Simulation summary

Np3Li2KS8 (space group R3m) by r2SCAN+rVV10 => total magnetic moment per atom 0.57 μB/atom